| formula | space group | case | functional | result |
|---|---|---|---|---|
| Cr$_{9}$Ta$_{4}$ | R$\bar{3}$m, No. 166 | - | DFT (r2SCAN) | nearest neighbours (Cr–Cr) 2.32 Å; nearest neighbours (Ta–Cr) 2.77 Å |
| CuLaBaSe$_{3}$ | Pnma, No. 62 | at T = 300 K | r2SCAN+rVV10 | cubic forces at classical thermal displacements percent of harmonic 21; four phonon percent of heat carrying phonons scattering 8; tunnelling percent of conductivity 12 |
| CaLaAgTe3 | P21/m | Y on Ca's site, in the growth that favours it most | r2SCAN+rVV10 with HSE06 band edges | formation energy with Fermi level in mid gap -0.17 eV |
| BaFeF5 | P21/c | - | r2SCAN+U | hole mass (along b) 7.1 m_e |
| K2NiSb2 | Cmcm | - | r2SCAN+rVV10 | electrons per atom (filled shells, Sb 5p) 3.9; band centre from the valence band top (filled shells, Sb 5p) -2.53 eV |
| GaLuCs$_{2}$O$_{4}$(010) | Cc, No. 9 | - | DFT (r2SCAN) | surface energy 0.50 J/m2 |
| Th2BiP | R-3m | (10-14) surface | DFT (r2SCAN) | work function 3.16 eV |
| SnGa$_{8}$In$_{3}$ | P3m1, No. 156 | - | DFT (r2SCAN) | nearest neighbours (Ga–Ga) 2.76 Å; nearest neighbours (In–Ga) 3.18 Å; nearest neighbours (In–Sn) 3.21 Å; nearest neighbours (In–In) 3.24 Å |
| Sr2Ir5Ga4 | Fmmm | - | DFT (r2SCAN) | states at Fermi level with spin-orbit coupling 0.60 per eV per atom |
| Pt$_{4}$Mn | I4/m, No. 87 | - | DFT (r2SCAN) | log moment slope with log volume 0.42; hydrostatic bulk modulus 226 GPa |
| VCr$_{3}$AlS$_{8}$ | R3m, No. 160 | - | DFT (r2SCAN) | energy above hull 6 meV/atom; cohesive energy 4.34 eV/atom; density 3.43 g/cm³ |
| CsPO$_{3}$ (cesium metaphosphate) | Pnma, No. 62 | - | DFT (r2SCAN) | mean Bader basin volume (Cs) 38.2 Å³; mean Bader basin volume (P) 3.0 Å³; mean Bader basin volume (O) 18.3 Å³ |